DFT results

At the r²SCAN+rVV10 level, CsSnBrF2 [Cm] shows a distance to the next valence band of 0.83 eV.
At the r2SCAN meta-GGA level, Ga$_{2}$PdSiSr [C2] shows a bulk modulus of 81 GPa.
At the HSE06 hybrid DFT level, sodium hexafluoroplumbate (Na$_{2}$PbF$_{6}$) [P4$_{2}$/mnm] shows a computed least direct gap of 5.68 eV, a computed band gap with spin-orbit coupling of 5.68 eV and a computed least direct gap with spin-orbit coupling of 5.70 eV.
At the HSE06 hybrid DFT level, Au$_{4}$In$_{7}$Sb [P-43m] shows a computed band gap of 0.00 eV.
At the optB88-vdW level, AgSe$_{2}$Y [Pmm2] shows a volume of 23.7 Å³/atom.
According to r2SCAN meta-GGA, Sr2Pd6InGe [C2/m] has a bulk modulus of 71 GPa.
At the HSE06 hybrid DFT level, NaBaTi2O6 [P4/mmm] shows a lowest optical phonon at the zone centre (negative if imaginary) of -143.5 cm⁻¹.
At the GGA-PBEsol level, B$_{18}$N$_{3}$Sc$_{14}$Sn$_{4}$ [P-3m1] shows a magnetic moment of 0.00 μB/atom.
At the PET-OMat-S (machine-learned potential) level, B$_{3}$Ir$_{2}$ [P6$_{3}$/mmc] shows a bulk modulus of 275 GPa.
According to r²SCAN+rVV10, C$_{14}$H$_{12}$N$_{4}$O$_{3}$ [P-1] has an elastic constant (C24) of 1.2 GPa, an elastic constant (C25) of -1.1 GPa, an elastic constant (C26) of 0.4 GPa, an elastic constant (C34) of -4.6 GPa, an elastic constant (C35) of -3.8 GPa and an elastic constant (C36) of -0.1 GPa.
At the r2SCAN meta-GGA level, Mg8Ag2Au [C2/m] shows a states at the Fermi level of 0.31 per eV per atom.
According to r²SCAN with HSE06 band edges, V$_\text{O}$ in CdGeO$_{5}$Pt [C2/c] (site 8f at 0.11 0.21 0.62) (remark: further charges may be stable) has an emission width at 300 K (hole capture at charge -1) of 0.39 eV.